Computed values

* monoclinic NaTl2PuF6 [#12]: r2SCAN calculated band gap 0.49 eV
* monoclinic In2STeSe [#9]: r2SCAN calculated band gap 1.40 eV
* tetragonal V3Mo5 [#123], P = 12 GPa: PBEsol calculated band gap 0.00 eV
* trigonal TiP2O6F2 [#147], P = 1.5 GPa: HSE06+D3 calculated band gap 4.46 eV
* rhombohedral Na2ScInCl6 [#146]: r2SCAN calculated band gap 3.04 eV
* tetragonal Cd4SbAsCl2 [#82]: r²SCAN0 calculated band gap 2.01 eV
* trigonal ZrNiCuAl [#164]: HSE06 calculated band gap 0.00 eV
* cubic Li2CuAl [#216]: PBEsol calculated band gap 0.00 eV
* monoclinic Ba2Cu3AgO4 [#12], P = 1.5 GPa: MVS calculated band gap 1.85 eV
* CuMg5O6 [C2]: r²SCAN+U calculated band gap 1.31 eV
* tetragonal CaGd4ON4 [#87]: r2SCAN calculated band gap 0.21 eV
* monoclinic Na2Mn(PO4)F [#14]: r²SCAN+U calculated band gap 3.98 eV